Y6Bi2SbTe3 (C2/m), 121Sb Mössbauer spectrum | r2SCAN+rVV10 | δ$_{IS}$ (Sb, rel. to InSb): 1.73 mm/s | quadrupole coupling eQV_zz at the Sb site: -0.66 mm/s | V$_{zz}$ at the Sb nucleus: 1.51 ×10²¹ V/m² | η of the EFG at Sb: 0.19
Sb$_2$OF$_8$ (C2/m), 121Sb Mössbauer spectrum | r2SCAN+rVV10 | δ$_{IS}$ (Sb, rel. to InSb): 9.48 mm/s | quadrupole coupling eQV_zz at the Sb site: -8.68 mm/s | V$_{zz}$ at the Sb nucleus: 19.8 ×10²¹ V/m² | η of the EFG at Sb: 0.82